Simulation summary

Compound  Space group  Functional  Result
Ag<sub>2</sub>Zn<sub>7</sub>Al<sub>2</sub>  C2/m  r2SCAN  interband contribution to ε<sub>2</sub> at 0.5 eV 72; interband contribution to ε<sub>2</sub> at 0.75 eV 75; interband contribution to ε<sub>2</sub> at 1 eV 61; interband contribution to ε<sub>2</sub> at 1.25 eV 58; interband contribution to ε<sub>2</sub> at 1.5 eV 52; interband contribution to ε<sub>2</sub> at 2 eV 33
Mn2ZnC  R3m  r2SCAN  interband contribution to ε<sub>2</sub> at 0.5 eV 45; interband contribution to ε<sub>2</sub> at 0.75 eV 48; interband contribution to ε<sub>2</sub> at 1 eV 39; interband contribution to ε<sub>2</sub> at 1.25 eV 31; interband contribution to ε<sub>2</sub> at 1.5 eV 22; interband contribution to ε<sub>2</sub> at 2 eV 18
La<sub>2</sub>Mg<sub>2</sub>Ru  I4/mmm  r2SCAN  interband contribution to ε<sub>2</sub> at 0.5 eV 65; interband contribution to ε<sub>2</sub> at 0.75 eV 48; interband contribution to ε<sub>2</sub> at 1 eV 38; interband contribution to ε<sub>2</sub> at 1.25 eV 28; interband contribution to ε<sub>2</sub> at 1.5 eV 27; interband contribution to ε<sub>2</sub> at 2 eV 21
Ca<sub>2</sub>PdPtGe<sub>4</sub>  Amm2  r2SCAN  interband contribution to ε<sub>2</sub> at 0.5 eV 67; interband contribution to ε<sub>2</sub> at 0.75 eV 28; interband contribution to ε<sub>2</sub> at 1 eV 16; interband contribution to ε<sub>2</sub> at 1.25 eV 14; interband contribution to ε<sub>2</sub> at 1.5 eV 14; interband contribution to ε<sub>2</sub> at 2 eV 13
Rb2K2Hg2O  C2/m  r2SCAN  interband contribution to ε<sub>2</sub> at 3 eV 2.1; interband contribution to ε<sub>2</sub> at 5 eV 2.3
LaPd<sub>7</sub>Cu<sub>5</sub>  Imm2  r2SCAN  interband contribution to ε<sub>2</sub> at 0.5 eV 97; interband contribution to ε<sub>2</sub> at 0.75 eV 41; interband contribution to ε<sub>2</sub> at 1 eV 27; interband contribution to ε<sub>2</sub> at 1.25 eV 25; interband contribution to ε<sub>2</sub> at 1.5 eV 26; interband contribution to ε<sub>2</sub> at 2 eV 19
ZrFe<sub>4</sub>Ir  F-43m  r2SCAN  interband contribution to ε<sub>2</sub> at 3 eV 18; interband contribution to ε<sub>2</sub> at 5 eV 11
BaCaMg<sub>2</sub>Sn<sub>2</sub>  P-3m1  r2SCAN  interband contribution to ε<sub>2</sub> at 0.5 eV 1.6; interband contribution to ε<sub>2</sub> at 0.75 eV 3.7; interband contribution to ε<sub>2</sub> at 1 eV 5.3; interband contribution to ε<sub>2</sub> at 1.25 eV 10; interband contribution to ε<sub>2</sub> at 1.5 eV 16; interband contribution to ε<sub>2</sub> at 2 eV 21